## stannite Cu2ZnGeSe4 in I-42m, Se 3d core level, reference: 2H-NbSe2, in space group 194
r2SCAN results
binding energy relative to the valence band maximum: 54.34 eV
core-level binding energy shift: 1.24 eV
initial-state contribution to the core-level shift: 0.96 eV
final-state screening contribution to the chemical shift: 0.28 eV

## BeZnGe2As4 in I-4, tetragonal, Zn 2p core level, reference: zinc, in space group 194
r2SCAN results
binding energy relative to the valence band maximum: 1021.47 eV
core-level binding energy shift: -0.33 eV
initial-state contribution to the core-level shift: -0.86 eV
final-state screening contribution to the chemical shift: 0.53 eV